{"compound": "Rh3Sn4", "space_group": "R-3m", "method": "PBEsol", "volume of the unit cell (hexagonal axes, Z = 3) [Å³]": 391.3, "volume per atom [Å³]": 18.63}
{"compound": "CaZnAl", "space_group": "No. 12", "method": "PBEsol", "volume of the unit cell [Å³]": 251.4, "number of atoms in the cell": 12}
{"compound": "C11H15FN2O5", "space_group": "C2", "method": "r2SCAN+rVV10", "volume of the unit cell [Å³]": 1202, "number of formula units Z": 4}
{"compound": "TiMo2S8", "space_group": "No. 164", "method": "HSE06+D3(BJ)", "volume of the unit cell [Å³]": 241.4, "number of atoms in the cell": 11, "volume per atom [Å³]": 21.95}
{"compound": "RuZnCd5", "space_group": "No. 71", "method": "r2SCAN", "volume of the unit cell (Z = 2) [Å³]": 275.8, "volume per atom [Å³]": 19.70}
{"compound": "Sm2Cu2In", "space_group": "No. 65", "method": "PBEsol", "volume of the unit cell (Z = 2) [Å³]": 222.2, "volume per atom [Å³]": 22.22}
{"compound": "AgBiMo2O8", "space_group": "No. 82", "method": "PBE", "volume of the unit cell [Å³]": 334.0, "number of formula units Z": 2}
{"compound": "MgLa2O4", "space_group": "Imma", "method": "PBEsol", "volume of the unit cell [Å³]": 434.4, "number of atoms in the cell": 28}
{"compound": "InB5N6", "space_group": "No. 8", "method": "PBE", "volume of the unit cell (Z = 2) [Å³]": 191.8, "volume per atom [Å³]": 7.993}
{"compound": "CrMoO3", "space_group": "No. 161", "method": "r2SCAN+U", "volume of the unit cell (hexagonal axes) [Å³]": 325.5, "number of atoms in the cell": 30}
{"compound": "CaFe4Sb12", "space_group": "Im-3", "method": "r2SCAN", "volume of the unit cell (34 atoms) [Å³]": 778.6}
{"compound": "hafnium germanate", "space_group": "No. 47", "method": "PBEsol", "volume of the unit cell (12 atoms) [Å³]": 133.4}